With PBEsol, we obtain for rock-salt HfN [Fm-3m] (+1.6% uniaxial strain along [110]) a lowest zone-center optical phonon frequency (negative if imaginary) of 489.1 cm⁻¹, a λ$_{ep}$ of 0.730 and an electron mean free path λ (300 K) of 5.884 nm.